First-principles data

When intermetallic RbSrMg$_{4}$ [F$\bar{4}$3m] is calculated with WC, the cell volume V is 782.4 Å³, the number of formula units Z is 4 and the volume per atom is 32.60 Å³.

We ran PBEsol on Mg1 O4 Te1 [F$\bar{4}$3m] and found that its cell volume V is 639.1 Å³ and its number of formula units Z is 4.

We ran PET-OMat-S (machine-learned potential) on AgCuN [P63/mmc] and found that its cell volume V is 78.32 Å³ and its number of formula units Z is 2.

We ran rVV10 on Ga1 In1 Se1 Te1 [P3m1] (remark: doubtful: it relaxed to a cell whose proportions differ from the given one's by over 8%) and found that its cell volume V is 124.0 Å³, its number of atoms in the cell is 4 and its volume per atom is 31.01 Å³.

When Rh2CuAl9 [P-3m1] is calculated with r2SCAN-L, the cell volume V is 172.7 Å³ and the number of formula units Z is 1.

We ran SevenNet-l3i5 (machine-learned potential) on Ta2WVP4 [P-6m2] and found that its cell volume V is 122.0 Å³ and its number of formula units Z is 1.

When B-V2O5 [C2/c] is calculated with r2SCAN+U+rVV10, the cell volume V (28 atoms) is 281.7 Å³.

When ψ-Au$_{3}$In$_{2}$ is calculated with r2SCAN+rVV10, the cell volume V is 104.0 Å³ and the number of formula units Z is 1.

When the lead manganese oxide Pb$_{7}$Mn$_{2}$O$_{11}$ [R3] is calculated with r2SCAN+U, the cell volume V (hexagonal axes) is 1288 Å³ and the number of formula units Z is 3.

We ran r2SCAN on the manganese cobalt boride MnCoB$_{3}$ [Cmcm] and found that its cell volume V is 154.2 Å³, its number of formula units Z is 4 and its volume per atom is 7.710 Å³.

We ran PBEsol on C15 Ca2 Sc2 Th2 Y6 [P2/m] and found that its cell volume V (Z = 2) is 838.6 Å³.

We ran BEEF-vdW on tetragonal CrB and found that its cell volume V (16 atoms) is 133.5 Å³ and its volume per atom is 8.345 Å³.